First-principles data

Calculations on Al<sub>2</sub>O<sub>3</sub>–SrO glass (58.7 mol% Al<sub>2</sub>O<sub>3</sub>, 41.3 mol% SrO) with r2SCAN+rVV10 (remark: a learned potential made the glass) yield a specific heat capacity in the harmonic approximation at 500 K of 0.780 J g⁻¹ K⁻¹ and a specific heat capacity in the harmonic approximation at 600 K of 0.815 J g⁻¹ K⁻¹. Calculations on non-crystalline Co<sub>39</sub>Fe<sub>21</sub>Zr<sub>17</sub>B<sub>23</sub> (at.%) with r2SCAN (remark: a learned potential made the glass) yield a specific heat capacity in the harmonic approximation at 500 K of 0.445 J g⁻¹ K⁻¹ and a specific heat capacity in the harmonic approximation at 600 K of 0.453 J g⁻¹ K⁻¹. With r2SCAN+rVV10, we obtain for melt-quenched amorphous Hf20.3Si13O66.7 (remark: a learned potential made the glass) a specific heat capacity in the harmonic approximation at 500 K of 0.418 J g⁻¹ K⁻¹ and a specific heat capacity in the harmonic approximation at 600 K of 0.438 J g⁻¹ K⁻¹. Calculations on melt-quenched amorphous Sn17.4Ga16.7Zn3O62.9 with r2SCAN+rVV10 (remark: a learned potential made the glass) yield a specific heat capacity in the harmonic approximation at 500 K of 0.500 J g⁻¹ K⁻¹ and a specific heat capacity in the harmonic approximation at 600 K of 0.517 J g⁻¹ K⁻¹.